Simulation summary

hexagonal TaNbCP (space group P-6m2); PBE; volume of the conventional unit cell 66.07 Å³; number of atoms in the cell 4; volume per atom 16.52 Å³
Ni2CuSn (space group Amm2); PET-OMat-S (machine-learned potential); cell volume V (Z = 4) 213.2 Å³
indium phosphide; r²SCAN+D3(BJ)-ATM; cell volume 203.9 Å³; number of formula units Z 4; volume per atom 25.48 Å³
monoclinic BaMo2TeO9; r²SCAN+rVV10; unit-cell volume (Z = 2) 359.6 Å³
HfMoS2Te2 (space group P-6m2); LDA; volume of the unit cell 132.1 Å³; number of formula units Z 1
anatase-type SnO2 (space group I41/amd); MACE-MPA-0 (machine-learned potential); unit cell volume 169.4 Å³; number of formula units Z 4
Cs18Br19 (space group P2/m); r²SCAN+rVV10; unit cell volume (74 atoms) 2888 Å³; volume per atom 39.03 Å³
rhombohedral Cs4Fe3AuAl3H18 (space group R3); r²SCAN+rVV10; unit cell volume (hexagonal axes, Z = 3) 1173 Å³; volume per atom 13.48 Å³
tetragonal Zr2AgAl (space group I4/mmm); AM05; cell volume V (Z = 2) 152.1 Å³
ZnO (space group P42/mnm); RPBE; volume of the unit cell 107.5 Å³; number of formula units Z 4
tetragonal Rb2AgSbI6 (space group P4/mmm); PBEsol; unit cell volume (10 atoms) 417.1 Å³
orthorhombic Rb2FeVO5 (space group P2_12_12_1); r2SCAN; volume of the conventional unit cell 688.0 Å³; number of formula units Z 4; volume per atom 19.11 Å³
orthorhombic Y3ZnGa2 (space group Cmcm); r2SCAN; unit-cell volume 570.7 Å³; number of formula units Z 4
monoclinic Ca4Pd4ZnAg (space group C2/m); r²SCAN+D3(BJ); cell volume V (Z = 2) 420.1 Å³
hexagonal Zr3Ti3Sn2Pb (space group P-62m); HSE06; volume of the unit cell (9 atoms) 187.6 Å³
trigonal Be5ZnO6 (space group P31m); PET-OMat-S (machine-learned potential); unit cell volume (Z = 1) 93.52 Å³
monoclinic Cu2GaAlO4 (space group P2/m); MACE-MPA-0 (machine-learned potential); cell volume 87.15 Å³; number of formula units Z 1; volume per atom 10.89 Å³
WC-type molybdenum phosphide; r2SCAN; unit cell volume (2 atoms) 28.83 Å³; volume per atom 14.42 Å³
orthorhombic Y3ThBi4 (space group Cmmm); r2SCAN; conventional cell volume (Z = 2) 516.0 Å³
La2Sb (space group I4/mmm); r²SCAN+rVV10; unit cell volume (Z = 4) 389.9 Å³
face-centered cubic potassium; r2SCAN; unit cell volume 307.3 Å³; number of atoms in the cell 4
cubic NiW3 (space group Fm-3m); EAM (force field); unit cell volume (16 atoms) 241.6 Å³
orthorhombic BaSrZr2O6 (space group Imm2); MACE-MPA-0 (machine-learned potential); unit cell volume 298.4 Å³; number of formula units Z 2; volume per atom 14.92 Å³
CaMgMn2Bi4 (space group Pmm2); r2SCAN; volume of the conventional unit cell 219.0 Å³; number of atoms in the cell 8
RhInP (space group F-43m); r2SCAN; unit cell volume (Z = 4) 218.2 Å³
triclinic Cu3Mo2O9 (space group P-1); r²SCAN+U; cell volume (Z = 2) 375.2 Å³; volume per atom 13.40 Å³
orthorhombic YAgSSe (space group Cmm2); HSE06; cell volume (16 atoms) 371.4 Å³; volume per atom 23.21 Å³
orthorhombic AuCuAgSn (space group Ama2); PBEsol; cell volume 272.2 Å³; number of atoms in the cell 16
monoclinic Cu3AgZn2Si2S8 (space group C2); HSE06; cell volume V (Z = 2) 607.3 Å³; volume per atom 18.98 Å³
tetragonal RuRh3Al4 (space group P4/mmm); HSE06; conventional cell volume (Z = 1) 104.6 Å³
Rb2NaInBr4 (space group P2/m); PBEsol; cell volume V 281.3 Å³; number of atoms in the cell 8
triclinic ZnSc2SeTe3 (space group P1); HSE06; volume of the conventional unit cell 236.4 Å³; number of atoms in the cell 7